Simulation summary

r2SCAN+U run on NaTlPuCl6 (space group P-31c) finished: electrons per atom (filled shells, Tl 6s) = 2.0, band centre from the valence band top (filled shells, Tl 6s) = -2.69 eV, electrons per atom (filled shells, Tl 6p) = 0.6, electrons per atom (filled shells, Pu 6d) = 2.2, electrons per atom (filled shells, Pu 5f) = 4.8, band centre from the valence band top (filled shells, Pu 5f) = -1.82 eV
r2SCAN+rVV10 run on PtCr2O8 (space group C2/m) finished: electrons per atom (filled shells, Pt 5d) = 7.4, band centre from the valence band top (filled shells, Pt 5d) = -4.26 eV, electrons per atom (filled shells, Cr 3d) = 3.9, band centre from the valence band top (filled shells, Cr 3d) = -4.43 eV, electrons per atom (filled shells, O 2p) = 4.6, band centre from the valence band top (filled shells, O 2p) = -3.39 eV
r2SCAN run on La4Ni2Ag3 (space group P2/m) finished: electrons per atom (filled shells, Ag 4d) = 9.7, band centre from the Fermi level (filled shells, Ag 4d) = -5.00 eV
r2SCAN run on PtGaTaO6 (space group P42nm) finished: electrons per atom (filled shells, Pt 5d) = 7.6, band centre from the valence band top (filled shells, Pt 5d) = -3.71 eV, electrons per atom (filled shells, Ga 4s) = 0.5, band centre from the valence band top (filled shells, Ga 4s) = -6.75 eV, electrons per atom (filled shells, Ga 4p) = 0.7, band centre from the valence band top (filled shells, Ga 4p) = -4.97 eV
r2SCAN run on ZrTiRu (space group Cmcm) finished: electrons per atom (filled shells, Zr 4d) = 3.0, band centre from the Fermi level (filled shells, Zr 4d) = -2.42 eV, electrons per atom (filled shells, Ti 3d) = 2.9, band centre from the Fermi level (filled shells, Ti 3d) = -1.49 eV, electrons per atom (filled shells, Ru 4d) = 7.4, band centre from the Fermi level (filled shells, Ru 4d) = -2.73 eV
r2SCAN run on CuAgZnAl (space group P4mm) finished: electrons per atom (filled shells, Cu 3d) = 9.8, band centre from the Fermi level (filled shells, Cu 3d) = -4.08 eV, electrons per atom (filled shells, Ag 4d) = 9.8, band centre from the Fermi level (filled shells, Ag 4d) = -5.93 eV, electrons per atom (filled shells, Zn 3d) = 10, band centre from the Fermi level (filled shells, Zn 3d) = -8.04 eV
r2SCAN run on Sr2AgGa3 (space group Pmm2) finished: electrons per atom (filled shells, Ag 4d) = 9.8, band centre from the Fermi level (filled shells, Ag 4d) = -5.10 eV, electrons per atom (filled shells, Ga 4s) = 1.3, band centre from the Fermi level (filled shells, Ga 4s) = -6.25 eV, electrons per atom (filled shells, Ga 4p) = 2.7, band centre from the Fermi level (filled shells, Ga 4p) = -1.97 eV
r2SCAN run on Zr2Ru6B (space group Fm-3m) finished: electrons per atom (filled shells, Zr 4d) = 2.9, band centre from the Fermi level (filled shells, Zr 4d) = -2.35 eV, electrons per atom (filled shells, Ru 4d) = 7.2, band centre from the Fermi level (filled shells, Ru 4d) = -2.35 eV, electrons per atom (filled shells, B 2p) = 2.4, band centre from the Fermi level (filled shells, B 2p) = -4.25 eV
r2SCAN+rVV10 run on Sr2LaPaS6 (space group R3) finished: electrons per atom (filled shells, S 3p) = 4.8, band centre from the valence band top (filled shells, S 3p) = -1.18 eV
r2SCAN+rVV10 run on C4H4N6O2 (space group P21/c) finished: electrons per atom (filled shells, C 2p) = 2.0, band centre from the valence band top (filled shells, C 2p) = -6.46 eV, electrons per atom (filled shells, H 1s) = 0.5, band centre from the valence band top (filled shells, H 1s) = -7.96 eV, electrons per atom (filled shells, O 2p) = 4.7, band centre from the valence band top (filled shells, O 2p) = -3.26 eV
r2SCAN run on La3Ru2Cu4 (space group C2/m) finished: electrons per atom (filled shells, Cu 3d) = 9.7, band centre from the Fermi level (filled shells, Cu 3d) = -3.21 eV
r2SCAN+rVV10 run on Ba4Sb2F (space group I4/mmm) finished: electrons per atom (filled shells, F 2p) = 5.6, band centre from the Fermi level (filled shells, F 2p) = -8.43 eV
r2SCAN+rVV10 run on Co2PdSn4Se12 (space group C2/m) finished: electrons per atom (filled shells, Sn 5p) = 2.1, electrons per atom (filled shells, Se 4p) = 4.4, band centre from the valence band top (filled shells, Se 4p) = -3.02 eV
r2SCAN run on Mg3PdIn3 (space group P63/mmc) finished: electrons per atom (filled shells, Pd 4d) = 9.5, band centre from the Fermi level (filled shells, Pd 4d) = -3.70 eV, electrons per atom (filled shells, In 5s) = 1.3, band centre from the Fermi level (filled shells, In 5s) = -5.41 eV, electrons per atom (filled shells, In 5p) = 2.4, band centre from the Fermi level (filled shells, In 5p) = -3.06 eV
r2SCAN+rVV10 run on Cs4SnCl6 (space group R-3c) finished: electrons per atom (filled shells, Cs 5p) = 6.0, band centre from the valence band top (filled shells, Cs 5p) = -7.37 eV, electrons per atom (filled shells, Sn 5s) = 1.9, band centre from the valence band top (filled shells, Sn 5s) = -4.44 eV, electrons per atom (filled shells, Sn 5p) = 1.4, electrons per atom (filled shells, Cl 3p) = 5.7
r2SCAN run on Ti4CuAuN2 (space group P-6m2) finished: electrons per atom (filled shells, N 2p) = 4.1, band centre from the Fermi level (filled shells, N 2p) = -5.61 eV
r2SCAN run on SrPd4Cu2Ga (space group R-3m) finished: electrons per atom (filled shells, Ga 4p) = 2.1, band centre from the Fermi level (filled shells, Ga 4p) = -4.22 eV
r2SCAN run on BaBiF7 (space group Pa-3) finished: electrons per atom (filled shells, Ba 5p) = 6.0, band centre from the valence band top (filled shells, Ba 5p) = -8.27 eV, electrons per atom (filled shells, Bi 6s) = 1.0, band centre from the valence band top (filled shells, Bi 6s) = -7.88 eV, electrons per atom (filled shells, Bi 6p) = 0.8, band centre from the valence band top (filled shells, Bi 6p) = -3.47 eV
r2SCAN run on ZnInRhO4 (space group Imma) finished: electrons per atom (filled shells, Rh 4d) = 7.3, band centre from the valence band top (filled shells, Rh 4d) = -2.15 eV, electrons per atom (filled shells, O 2p) = 5.0, band centre from the valence band top (filled shells, O 2p) = -4.13 eV
r2SCAN run on ZrNiAl-type YPdAl finished: electrons per atom (filled shells, Y 4d) = 2.0, band centre from the Fermi level (filled shells, Y 4d) = -2.29 eV, electrons per atom (filled shells, Pd 4d) = 9.3, band centre from the Fermi level (filled shells, Pd 4d) = -3.67 eV, electrons per atom (filled shells, Al 3p) = 2.3, band centre from the Fermi level (filled shells, Al 3p) = -2.56 eV
r2SCAN+rVV10 run on (H3O)2GeF6·2H2O (space group P21/c) finished: electrons per atom (filled shells, H 1s) = 0.4, band centre from the valence band top (filled shells, H 1s) = -6.30 eV, electrons per atom (filled shells, F 2p) = 5.6, band centre from the valence band top (filled shells, F 2p) = -2.04 eV
r2SCAN run on Zr5Si3Bi (space group P63/mcm) finished: electrons per atom (filled shells, Zr 4d) = 3.2, band centre from the Fermi level (filled shells, Zr 4d) = -1.95 eV, electrons per atom (filled shells, Si 3p) = 3.0, band centre from the Fermi level (filled shells, Si 3p) = -2.61 eV, electrons per atom (filled shells, Bi 6s) = 1.5, band centre from the Fermi level (filled shells, Bi 6s) = -12.08 eV
r2SCAN+rVV10 run on C13H16Ru (space group P-1) finished: electrons per atom (filled shells, Ru 4d) = 6.9, band centre from the valence band top (filled shells, Ru 4d) = -1.10 eV, electrons per atom (filled shells, C 2p) = 3.1, band centre from the valence band top (filled shells, C 2p) = -5.79 eV, electrons per atom (filled shells, H 1s) = 0.7, band centre from the valence band top (filled shells, H 1s) = -6.28 eV
r2SCAN run on Cr5Te2Se6 (space group C2/m) finished: electrons per atom (filled shells, Se 4p) = 4.5, band centre from the Fermi level (filled shells, Se 4p) = -3.09 eV